Q: What does r²SCAN give for tetragonal ordered RhIn$_{0.25}$Al$_{0.75}$ [P4/mmm]?
A: The unit cell volume (8 atoms) is 112.8 Å³ and the volume per atom is 14.10 Å³.

Task: estimate the r2SCAN+rVV10 result for trigonal AlGa$_2$Ge$_3$As$_3$O$_{18}$ [P321].
Answer: cell volume 242.2 Å³ and number of atoms in the cell 27

Task: estimate the PET-OMAD-S (machine-learned potential) result for AlB2-type TaB$_2$ [P6/mmm].
Answer: unit cell volume 27.10 Å³ and number of atoms in the cell 3

Task: estimate the GGA-PBE result for CuTaS2 [P63mc].
Answer: volume of the conventional unit cell 131.5 Å³ and number of formula units Z 2

Q: What does GGA-PBEsol give for Y3Au2Ga [P4/mmm]?
A: The volume of the conventional unit cell is 133.6 Å³, the number of formula units Z is 1 and the volume per atom is 22.27 Å³.

Task: estimate the HISS result for orthorhombic AlCoRuZr [Imm2].
Answer: unit cell volume (Z = 2) 114.1 Å³ and volume per atom 14.26 Å³

Task: estimate the PET-OMat-S (machine-learned potential) result for trigonal PtCrTe$_4$ [P-3m1].
Answer: unit cell volume (Z = 1) 157.4 Å³

Q: What does DFT-LDA give for trigonal AlAg$_2$Sc$_3$ [P-3m1]?
A: The unit cell volume (Z = 1) is 111.1 Å³ and the volume per atom is 18.52 Å³.